{"compound": "orthorhombic Ba2CoCu2O7Y", "space_group": "Pmmm", "method": "r2SCAN+U", "elastic stiffness C44 [GPa]": 52.7, "elastic stiffness C55 [GPa]": 41.1, "elastic stiffness C66 [GPa]": 97.2}
{"compound": "orthorhombic Nb2PdPt3", "space_group": "Pmm2", "method": "DFT (r2SCAN)", "elastic stiffness C44 [GPa]": 147, "elastic stiffness C55 [GPa]": 68.5, "elastic stiffness C66 [GPa]": 139}
{"compound": "K3Mo2O7Br", "space_group": "P63/mmc", "method": "DFT (r2SCAN)", "elastic stiffness C11 [GPa]": 40.5, "elastic stiffness C12 [GPa]": 17.5, "elastic stiffness C13 [GPa]": 18.4, "elastic stiffness C33 [GPa]": 91.0, "elastic stiffness C44 [GPa]": 10.2}
{"compound": "monoclinic HfNiSi2Ta", "space_group": "C2/m", "method": "DFT (r2SCAN)", "elastic stiffness C44 [GPa]": 137, "elastic stiffness C55 [GPa]": 112, "elastic stiffness C66 [GPa]": 118, "elastic stiffness C15 [GPa]": 9.9, "elastic stiffness C25 [GPa]": 3.0, "elastic stiffness C35 [GPa]": 4.2}
{"compound": "monoclinic BaO3PdSr", "space_group": "C2/m", "method": "DFT (r2SCAN)", "elastic stiffness C44 [GPa]": 41.4, "elastic stiffness C55 [GPa]": 43.2, "elastic stiffness C66 [GPa]": 55.3, "elastic stiffness C15 [GPa]": 20.2, "elastic stiffness C25 [GPa]": -0.9, "elastic stiffness C35 [GPa]": 1.1}
{"compound": "monoclinic Cu2Se2TeZr", "space_group": "C2/m", "method": "DFT (r2SCAN)", "elastic stiffness C11 [GPa]": 107, "elastic stiffness C12 [GPa]": 33.3, "elastic stiffness C13 [GPa]": 33.6, "elastic stiffness C22 [GPa]": 111, "elastic stiffness C23 [GPa]": 35.6, "elastic stiffness C33 [GPa]": 85.0}
{"compound": "TiIr4Al3", "space_group": "I4/mmm", "method": "DFT (r2SCAN)", "elastic stiffness C11 [GPa]": 395, "elastic stiffness C12 [GPa]": 174, "elastic stiffness C13 [GPa]": 195, "elastic stiffness C33 [GPa]": 330, "elastic stiffness C44 [GPa]": 131, "elastic stiffness C66 [GPa]": 183}
{"compound": "CaAsP", "space_group": "C2", "method": "DFT (r2SCAN)", "elastic stiffness C46 [GPa]": -5.2}
{"compound": "tetragonal Cr2NiPd9", "space_group": "P4/mmm", "method": "DFT (r2SCAN)", "elastic stiffness C11 [GPa]": 218, "elastic stiffness C12 [GPa]": 150, "elastic stiffness C13 [GPa]": 150, "elastic stiffness C33 [GPa]": 218, "elastic stiffness C44 [GPa]": 87.9, "elastic stiffness C66 [GPa]": 90.2}
{"compound": "orthorhombic Bi4CaTi3", "space_group": "Fmmm", "method": "DFT (r2SCAN)", "elastic stiffness C44 [GPa]": 32.9, "elastic stiffness C55 [GPa]": 37.6, "elastic stiffness C66 [GPa]": 45.7}
{"compound": "hexagonal AlGaZr6", "space_group": "P-6m2", "method": "DFT (r2SCAN)", "elastic stiffness C11 [GPa]": 156, "elastic stiffness C12 [GPa]": 89.1, "elastic stiffness C13 [GPa]": 61.4, "elastic stiffness C33 [GPa]": 186, "elastic stiffness C44 [GPa]": 55.0}
{"compound": "Y2Rh5B4", "space_group": "Fmmm", "method": "DFT (r2SCAN)", "elastic stiffness C11 [GPa]": 393, "elastic stiffness C12 [GPa]": 109, "elastic stiffness C13 [GPa]": 107, "elastic stiffness C22 [GPa]": 298, "elastic stiffness C23 [GPa]": 149, "elastic stiffness C33 [GPa]": 384}